DFT results

2H-niobium disulphide (+3% uniaxial strain along [11-20], other dimensions held) was studied in r²SCAN+D3(BJ), where its lowest zone-center optical phonon frequency (negative if imaginary) equals 32.38 cm⁻¹. the rhombohedral Al$_2$O$_3$ (0001)/cubic GeTe (111) interface was studied in r²SCAN+rVV10, where its ideal work of separation equals 0.568 J/m^2, its shortest film–substrate distance equals 2.05 Å and its interface dipole barrier equals -0.0368 eV. TiPd$_3$Cu [Cmcm] was studied in DFT (r2SCAN), where its G-modulus equals 70.6 GPa, its Young's modulus E equals 187 GPa, its Poisson ratio (ν) equals 0.33, its density ρ equals 10 g/cc, its bulk modulus equals 181 GPa and its A$_U$ equals 0.70. Within r²SCAN+U, double perovskite Ba2CoMoO6 is found to have a 1D u$_{rms}$(Ba) at 0 K of 0.035 Å, a 1D u$_{rms}$(Co) at 0 K of 0.040 Å, a 1D u$_{rms}$(Mo) at 0 K of 0.030 Å and a 1D u$_{rms}$(O) at 0 K of 0.058 Å. Within DFT (r2SCAN), La3Rh2Sn4 [C2/m] is found to have a density of states at the Fermi level with spin-orbit coupling of 0.60 per eV per atom. Zr$_2$InZn [P4/mmm] was studied in PET-OMAD-S (machine-learned potential) (remark: without LO-TO splitting), where its maximum zone-center phonon frequency (no LO-TO splitting) equals 206 cm⁻¹. Within DFT (r2SCAN), Ti$_6$CuAl [P$\bar{6}$m2] is found to have a Ti 3d PDOS per atom integrated over occupied states of 3.0, an occupied Ti 3d band centre relative to E$_F$ of -1.31 eV, a Cu 3d PDOS per atom integrated over occupied states of 9.6, an occupied Cu 3d band centre relative to E$_F$ of -3.19 eV, an Al 3p PDOS per atom integrated over occupied states of 2.7 and an occupied Al 3p band centre relative to E$_F$ of -2.37 eV. MgSiAsP [Cc] (at 300 K) was studied in DFT (r2SCAN), where its median mean free path of heat carriers equals 210 nm, its median heat-carrier speed equals 3.4 km/s and its median phonon lifetime (heat-carrying modes) equals 51 ps. triiron aluminide [P2/m] was studied in DFT (r2SCAN), where its real part of the dielectric function at 633 nm equals -3.7 and its imaginary permittivity ε″ at 633 nm equals 18. Within hybrid DFT (HSE06), In2UBr2Cl4 [#12] is found to have a calculated direct band gap of 3.05 eV. Ni$_{12}$AlSn$_3$ [P4/mmm] was studied in DFT (r2SCAN), where its EFG V$_{zz}$ (Al) equals -0.01 ×10²¹ V/m². the half-Heusler ZrCoBi (110)/monoclinic BaBiO$_3$ (111) interface was studied in r²SCAN+rVV10, where its ideal work of separation equals 3.11 J/m^2, its shortest film–substrate distance equals 1.90 Å and its interface dipole barrier equals -0.625 eV. KLaSi(CN2)4 [P21212] was studied in DFT (r2SCAN), where its optical permittivity ε$_{opt}$ equals 3.05, its ionic part of the relative permittivity equals 4.00, its optical refractive index equals 1.75, its optical birefringence equals 0.340, its sub-gap reflectivity R equals 0.074 and its electronic part of the polarisability (α$_{el}$) equals 24.1 Å³ per formula unit. Within DFT (r2SCAN), EuSbBS$_4$ [Pnma] is found to have an average QTAIM atomic volume of Eu of 20.9 Å³, an average QTAIM atomic volume of Sb of 25.1 Å³, an average QTAIM atomic volume of B of 3.9 Å³ and an average QTAIM atomic volume of S of 28.2 Å³. Within DFT (r2SCAN), RuZnSn$_4$ [I4/mcm] is found to have a calculated E$_g$ of 0.00 eV. RbBa$_4$Sb$_3$O [I4/mcm] was studied in r²SCAN+rVV10, where its constant-volume specific heat capacity at 298 K equals 0.214 J/g·K. Within DFT-PBEsol, In$_6$Al$_2$Sb$_5$PAs$_2$ [Imm2] is found to have an enthalpy of mixing ΔH$_{mix}$ from the Amm2 end members In$_3$AlP$_3$As and In$_3$AlSb$_3$As of 18.58 meV atom⁻¹. An Al-on-Sn substitution paired with a Ta-on-Sn substitution in rutile stannic oxide was studied in DFT (r2SCAN), where its lowest energy found at a separation of 4.76 Å relative to the nearest-neighbor pair (charge state 0) equals 0.19 eV. La$_3$Au$_3$Sb$_4$ [I$\bar{4}$3d] (at 600 K) was studied in r²SCAN+rVV10, where its median heat-carrier speed equals 2.0 km/s. Within r²SCAN with HSE06 band edges, a Cu vacancy in orthorhombic copper zinc silicon sulfide (in the growth that favours it most) is found to have a formation energy with the Fermi level at midgap of -0.32 eV. PdSe$_2$ monolayer/Au (100) was studied in r²SCAN+rVV10 with HSE06 band edges (remark: this method failed a lab check: a barrier's change between two contacts, against spectra), where its electron injection barrier equals 0.716 eV and its hole injection barrier equals 1.53 eV. Within DFT (r2SCAN), lutetium thallium nitride (Lu3TlN) [#221] is found to have a Lu 5d PDOS per atom integrated over occupied states of 1.9, an occupied Lu 5d band centre relative to E$_F$ of -2.91 eV, a Lu 4f PDOS per atom integrated over occupied states of 14, an occupied Lu 4f band centre relative to E$_F$ of -5.43 eV, a Tl 6s PDOS per atom integrated over occupied states of 1.2 and an occupied Tl 6s band centre relative to E$_F$ of -7.86 eV. P-type carriers in Cd$_5$ZnO$_6$ [C2/m] was studied in HSE06 with spin–orbit coupling, where its peak relaxation-time-normalized power factor at 300 K equals 65 ×10¹⁰ W/(m K² s), its peak relaxation-time-normalized power factor at 600 K equals 110 ×10¹⁰ W/(m K² s) and its peak relaxation-time-normalized power factor at 900 K equals 140 ×10¹⁰ W/(m K² s). Ti3Co4In [P4/mmm] was studied in DFT (r2SCAN), where its unscreened Drude plasma energy equals 3.05 eV, its minimum principal-axis bare plasma energy ħω_p,min equals 2.63 eV, its lowest plasmon energy equals 14.46 eV, its opaque-surface solar absorptance α$_{sol}$ equals 47 %, its daylight transmittance of a 10 nm film equals 15 % and its width of the hyperbolic region equals 0.00 eV. VCr$_5$Ir$_6$ [Immm] was studied in DFT (r2SCAN), where its V 3d PDOS per atom integrated over occupied states equals 3.8, its occupied V 3d band centre relative to E$_F$ equals -2.54 eV, its Cr 3d PDOS per atom integrated over occupied states equals 5.0, its occupied Cr 3d band centre relative to E$_F$ equals -2.08 eV, its Ir 5d PDOS per atom integrated over occupied states equals 7.9 and its occupied Ir 5d band centre relative to E$_F$ equals -3.32 eV. Within PET-OMat-S (machine-learned potential), V$_{10}$MnCuSi$_4$ [I$\bar{4}$2m] is found to have a cell volume per atom of 12.8 Å³ per atom. Within DFT (r2SCAN), half-Heusler CoNbSb is found to have a ΔH$_f$ of -0.20 eV/atom. Within EAM (force field), PtCu$_3$Al$_6$ [P3m1] is found to have a C$_{11}$ of 100.8 GPa, a C$_{12}$ of 101.1 GPa, a C$_{13}$ of 62.32 GPa, a C$_{33}$ of 124.1 GPa and a C$_{44}$ of 14.91 GPa. amorphous Ge23In9Sb5Se63 was studied in r²SCAN with HSE06's shift (remark: a learned potential made the glass; this method failed a lab check: Tauc gap, between like materials), where its calculated Tauc-plot optical bandgap equals 1.535 eV. Within r²SCAN+rVV10, CaMg$_2$Sb$_2$ [P$\bar{3}$m1] is found to have a 1D u$_{rms}$(Ca) at 0 K of 0.056 Å, a 1D u$_{rms}$(Mg) at 0 K of 0.061 Å and a 1D u$_{rms}$(Sb) at 0 K of 0.039 Å. MgTiP2O8 [#12] was studied in DFT-PBEsol, where its cell volume per atom equals 11.1 Å³ per atom. Within DFT (r2SCAN), cesium yttrium pyrophosphate [P2$_1$/c] (remark: without LO-TO splitting) is found to have a maximum zone-center phonon frequency (no LO-TO splitting) of 1213 cm⁻¹.